DFT results

## Pt2LaGe2 in I4/mmm, tetragonal
DFT (PBEsol) results
unit cell volume (Z = 2): 192.0 Å³

## Ru6TaTi5 in Immm, orthorhombic
DFT (PBEsol) results
volume of the conventional unit cell: 344.7 Å³
number of atoms in the cell: 24

## Te3SeO8 in Pm, monoclinic
SCAN+rVV10 results
cell volume (Z = 1): 176.2 Å³

## Cu3InPd2 in P4/mmm, tetragonal
r2SCAN+SOC results
conventional cell volume (Z = 1): 85.36 Å³
volume per atom: 14.23 Å³

## Nb2RuNi in P4/mmm
MS-PBEl results
cell volume V (4 atoms): 59.30 Å³

## As2TeSeS in Cc, monoclinic
optB86b-vdW results
cell volume: 575.4 Å³
number of atoms in the cell: 20

## CuAu-ordered InGaP2 in P-4m2
PET-MAD-S 1.6 (machine-learned potential) results
unit-cell volume: 91.46 Å³
number of atoms in the cell: 4

## A15 AlV3
DFT (LDA) results
cell volume V (8 atoms): 104.5 Å³
volume per atom: 13.06 Å³

## ZnHg2SeTe2 in Imm2, orthorhombic
r2SCAN+D3(BJ)+SOC results
unit-cell volume: 362.3 Å³
number of formula units Z: 2
volume per atom: 30.19 Å³

## Al2Ca3Si2 in Immm, orthorhombic
DFT (r2SCAN) results
cell volume (Z = 2): 342.7 Å³

## Pt3Al in Fm-3m
SCAN results
volume of the unit cell (Z = 4): 236.1 Å³

## RuNb3 in P4/mmm, tetragonal
DFT (r2SCAN) results
unit cell volume: 268.6 Å³
number of atoms in the cell: 16
volume per atom: 16.79 Å³

## Mn2PI in P-6m2, hexagonal
PET-OMat-S (machine-learned potential) results
remark: not the ground state
cell volume: 77.18 Å³
number of formula units Z: 1

## InCa3 in Fm-3m, cubic
DFT (PBEsol) results
cell volume V (16 atoms): 499.7 Å³

## Ta2BiO6F in Imma, orthorhombic
r2SCAN+rVV10 results
unit cell volume: 567.6 Å³
number of atoms in the cell: 40

## In2AuAg5 in Pbam, orthorhombic
DFT (r2SCAN) results
unit cell volume: 293.6 Å³
number of atoms in the cell: 16

## Sr3As4 in Fdd2, orthorhombic
DFT (PBEsol) results
cell volume V (Z = 8): 1551 Å³

## YLaNa2Se4 in P2/m, monoclinic
PET-MAD-S 1.6 (machine-learned potential) results
conventional cell volume: 215.4 Å³
number of atoms in the cell: 8
volume per atom: 26.93 Å³

## β-Sn in I41/amd
r2SCAN+rVV10 results
unit cell volume: 108.5 Å³
number of atoms in the cell: 4
volume per atom: 27.13 Å³

## Y4C3 in I-43d, cubic
r2SCAN+rVV10 results
cell volume: 482.7 Å³
number of formula units Z: 4

## Pd6TaMg in P4/mmm, tetragonal
HISS results
conventional cell volume (Z = 1): 121.2 Å³

## AlGaHf4C2 in P-6m2, hexagonal
SevenNet-0 (machine-learned potential) results
unit-cell volume (8 atoms): 134.2 Å³

## lithium metasilicate in Cmc21, orthorhombic
r2SCAN+rVV10 results
volume of the unit cell (Z = 4): 231.4 Å³

## Np2UNa2Se6 in C2/m, monoclinic
r2SCAN+rVV10 results
unit cell volume (Z = 2): 625.9 Å³

## Zr2TiN2 in Immm
DFT (r2SCAN) results
unit cell volume (Z = 2): 133.9 Å³
volume per atom: 13.39 Å³

## CdSb2Br2 in R-3m, rhombohedral
rev-vdW-DF2 results
cell volume (hexagonal axes): 481.8 Å³
number of formula units Z: 3

## Lu2CoRu5B4 in Cmmm
PET-OMAD-S (machine-learned potential) results
unit cell volume (24 atoms): 295.2 Å³

## V2YLaO8 in I-4m2, tetragonal
DFT (PBEsol) results
unit cell volume (Z = 2): 336.0 Å³

## LiAg2Al in Fm-3m
DFT (PBE) results
volume of the conventional unit cell: 255.9 Å³
number of atoms in the cell: 16
volume per atom: 15.99 Å³

## HTaO3 in R-3c, rhombohedral
PET-OMat-S (machine-learned potential) results
volume of the conventional unit cell (hexagonal axes, Z = 6): 273.5 Å³

## SiO2 in Ima2
Vashishta (force field) results
unit cell volume: 411.0 Å³
number of formula units Z: 8

## Nb5ZrCN5 in P3m1, trigonal
PET-MAD-S 1.6 (machine-learned potential) results
volume of the unit cell: 132.6 Å³
number of atoms in the cell: 12